[r²SCAN] Ti₂N₂S (No. 194): elastic constant (C11) = 283 GPa, elastic constant (C12) = 161 GPa, elastic constant (C13) = 117 GPa, elastic constant (C33) = 287 GPa, elastic constant (C44) = 73.5 GPa
[DD-RSH-CAM] SrSnTeO₆ (No. 149), oxygen-site nitrogen (NO): transition level above valence band (+1/0) = 2.71 eV, transition level below conduction band (+1/0) = 3.92 eV, transition level above valence band (0/-1) = 4.68 eV, transition level below conduction band (0/-1) = 1.96 eV
[r²SCAN] VRu₂Rh₈ (No. 12): plasma frequency = 4.41 eV, rms Fermi velocity = 3.17 ×10⁵ m/s, resistivity times mean free path = 9.02 ×10⁻¹⁶ Ω m², lowest plasma frequency = 4.13 eV, highest plasma frequency = 4.74 eV, resistivity times mean free path along best axis = 7.71 ×10⁻¹⁶ Ω m²
[mBEEF] Al₆BSb₇ (No. 160) (remark: doubtful: it includes the strain energy of another functional's geometry): formation energy = -0.11 eV per atom
[r²SCAN] SrY₃Rh₈ (No. 160): interband ε2 (3 eV) = 15, interband ε2 (5 eV) = 7.3
[r²SCAN with HSE06 band edges] Be₂PN₃ (No. 36), beryllium-site copper (CuBe): emission width at 300 K (electron capture at charge 0) = 0.59 eV
[HSEsol] KAgBiCl₅ (No. 2), non-spin-polarized: calculated least direct gap = 3.43 eV, density = 3.56 g/cm³
[HSE06] MnH₆C₂P₂O₆ (No. 2): calculated band gap = 5.66 eV